Calculated properties

C-for-P substitution at the Au/InP interface, Au(001) on InP(001) (2D concentration of 1.43×10¹⁴ atoms per cm²) was studied in DFT-r2SCAN (remark: a lone dopant may differ; an idealized interface; this method failed its lab check on Si and Ge), where its Schottky barrier height change for electrons relative to the clean interface equals 0.23 eV. Ag2Mg2TeO6 (C2/m) was studied in DFT-r2SCAN, where its B/G equals 2.79, its longitudinal speed of sound equals 4.83 km s⁻¹, its transverse speed of sound equals 2.38 km s⁻¹, its average acoustic velocity equals 2.67 km s⁻¹, its Debye temperature θD equals 332 K and its lower limit of lattice thermal conductivity equals 0.93 W/(m K). Within r2SCAN+rVV10, a V(S)× center in PtS₂ (R-3m, no. 166) (S-rich conditions) is found to have an E_form of 2.08 eV. ZnLiCsF₆ (P312, no. 149) was studied in MGGAC, where its DOS near EF (about ±0.2 eV) equals 1.126 states/eV per atom.